According to r²SCAN with the gap of G0W0@r²SCAN, with independent particles, NaNbSiO5 [P21/c] (gap: G0W0, wavelength: 193, period: 100, width: 30, height: 150) has a film's refractive index n at 193 nm of 2.73 and a film's extinction coefficient k at 193 nm of 0.37.